## CaCd(AsO₄)(OH) (Pnnm)
DFT (r2SCAN) results
total magnetic moment: 0.00 μB per formula unit

## Ba₄AuVO₆ (Cmcm)
DFT (r2SCAN) results
remark: another spin order may be lower
magnetic moment: 2.00 μB/formula unit

## NbCo3 (P63mc)
HSE06+D3 results
total spin moment: 5.93 μB/formula unit

## Ca₂TaN₃ (Cmc2₁)
DFT-PBE results
magnetic moment: 0.00 μB per formula unit

## SrScCoRuAg (Cmcm)
DFT (r2SCAN) results
remark: the magnetic order is undecided
magnetic moment: 1.52 μB per formula unit

## MgFeW₂N₄ (P2₁/m)
DFT (r2SCAN) results
total spin moment: 3.94 μB per formula unit

## RbGdTiO₄ (P4̄2₁m)
DFT (r2SCAN) results
net magnetisation: 0.00 μB per formula unit

## MgCuBe (P4₁22)
DFT (r2SCAN) results
total magnetic moment: 0.00 μB/formula unit